Calculated properties

crystal, symmetry, case, theory, out-of-plane strain ε_⊥ for the (110) orientation [%]
CuAu-ordered GaAlAs2, P-4m2, +1.2% biaxial strain in the (110) plane, DFT (PBEsol), -1.184